Formula  Space group  Method  Remark  Result
V7O8  #38  r2SCAN+U  -  net moment per formula unit 0.00 μB
CaNbF6  C2/m  r²SCAN  -  net magnetic moment 1.00 μB/formula unit
KPrCdS3  R3m  r²SCAN  4f moments left out  total magnetic moment 0.00 μB per formula unit
Ba2BiInTe5  #36  r2SCAN+rVV10  -  net magnetisation 0.00 μB per formula unit
CrTeSe  #156  r2SCAN+rVV10  -  total spin moment 2.49 μB per formula unit
RbBiS2  C2/c  r2SCAN+rVV10  -  total spin moment per formula unit 0.00 μB
RbRh2Sb2  #139  r2SCAN+rVV10  -  net magnetic moment 0.00 μB per formula unit
BeTiO3  #63  HSE  -  net moment 0.00 μB/formula unit
TiSiAs  I4/mmm  r2SCAN+rVV10  -  magnetic moment per formula unit 0.00 μB
ThPt3B  #99  r²SCAN  -  net magnetic moment 0.00 μB/formula unit
UAsN  #129  r2SCAN+rVV10  -  magnetic moment 1.84 μB/formula unit
Gd12Ni6In  #204  PBE+U  another spin order may be lower  net magnetic moment 88.27 μB per formula unit